Task: estimate the MS-B86bl result for Y3Ba7S2 [Cmmm, orthorhombic].
Answer: electronic DOS in a window of about ±0.4 eV centered on the Fermi energy 1.592 states/eV per atom

Task: estimate the r2SCAN+rVV10 with HSE06 band edges result for monolayer WS2 stacked on monolayer W0.5Mo0.5Se2.
Answer: CBO (top layer relative to the bottom layer) -0.115 eV

Task: estimate the r2SCAN meta-GGA result for Al11MnY [C2/m, monoclinic].
Answer: single-crystal elastic constant C11 159 GPa, single-crystal elastic constant C12 45.8 GPa, single-crystal elastic constant C13 55.5 GPa, single-crystal elastic constant C22 156 GPa, single-crystal elastic constant C23 67.3 GPa and single-crystal elastic constant C33 128 GPa

Task: estimate the HSE06 hybrid DFT result for Au7LaO12 [Im-3, cubic].
Answer: calculated Eg 0.00 eV

Q: What does r2SCAN with the gap of HSE06, with independent particles give for Sr3TeO6 [P2_1/c, monoclinic]?
A: The film k at 365 nm is 0.00 and the n (film, λ = 365 nm) is 1.88.

Q: What does r2SCAN with HSE06 band edges give for F replacing O in α-W2ZrO8 (site at 0.48 0.48 0.48, multiplicity 4, Wyckoff letter a)?
A: The free-to-bound emission linewidth at 300 K (hole capture in charge state 0) is 0.66 eV.

Q: What does r2SCAN meta-GGA give for Hf2C [R-3m]?
A: The bulk modulus B is 141 GPa.

Task: estimate the r2SCAN+SOC result for Rh5Nb4As5 [I-4, tetragonal].
Answer: SOC-induced valence-band spin splitting 7 meV, coefficient α of the SOC-induced valence-band spin splitting 0.07 eV Å, spin splitting ΔCB 0.00 meV and linear spin-splitting coefficient of the conduction band 0.06 eV Å